We ran r2SCAN+rVV10 on rubidium thallium indium chloride (RbTl$_2$InCl$_4$) (space group P2/m) and found that its band centre from the valence band top (filled shells, In 5s) is -2.48 eV, its electrons per atom (filled shells, In 5p) is 0.8, its electrons per atom (filled shells, Cl 3p) is 5.5 and its band centre from the valence band top (filled shells, Cl 3p) is -2.75 eV. When sodium barium lanthanum chloride (NaBaLaCl$_6$) (space group P$\bar{3}$1c) is calculated with r2SCAN+rVV10, the band centre from the valence band top (filled shells, Cl 3p) is -0.77 eV. When RbKSiTe$_3$ (space group P$\bar{1}$) is calculated with r2SCAN+rVV10, the band centre from the valence band top (filled shells, Te 5s) is -10.05 eV, the electrons per atom (filled shells, Te 5p) is 4.7 and the band centre from the valence band top (filled shells, Te 5p) is -1.39 eV. We ran r2SCAN+rVV10 on KTlZnCl4 (space group P21/m) and found that its band centre from the valence band top (filled shells, Zn 3d) is -5.11 eV, its electrons per atom (filled shells, Cl 3p) is 5.6 and its band centre from the valence band top (filled shells, Cl 3p) is -1.51 eV. We ran r2SCAN on Ac2PH2I (space group P-3m1) and found that its band centre from the valence band top (filled shells, H 1s) is -2.23 eV, its electrons per atom (filled shells, I 5p) is 5.2 and its band centre from the valence band top (filled shells, I 5p) is -3.24 eV. When KBa2PaS5 (space group Immm) is calculated with r2SCAN+rVV10, the band centre from the valence band top (filled shells, Pa 5f) is -1.36 eV, the electrons per atom (filled shells, S 3p) is 4.9 and the band centre from the valence band top (filled shells, S 3p) is -1.66 eV. We ran r2SCAN+rVV10 on AgAl$_2$Te$_3$Br (space group Cm) and found that its band centre from the valence band top (filled shells, Te 5p) is -2.85 eV, its electrons per atom (filled shells, Br 4p) is 5.4 and its band centre from the valence band top (filled shells, Br 4p) is -3.77 eV. We ran r2SCAN+rVV10 on mercury tin chloride (Hg$_2$SnCl$_2$) (space group R$\bar{3}$m) and found that its band centre from the valence band top (filled shells, Cl 3p) is -3.97 eV. We ran r2SCAN+rVV10 on cadmium indium selenide (space group I$\bar{4}$2m) and found that its band centre from the valence band top (filled shells, Se 4p) is -2.02 eV. When rubidium lead cadmium chloride (Rb$_2$PbCdCl$_6$) (space group Fm$\bar{3}$m) is calculated with r2SCAN+rVV10, the band centre from the valence band top (filled shells, Cd 4d) is -7.46 eV, the electrons per atom (filled shells, Cl 3p) is 5.7 and the band centre from the valence band top (filled shells, Cl 3p) is -2.20 eV.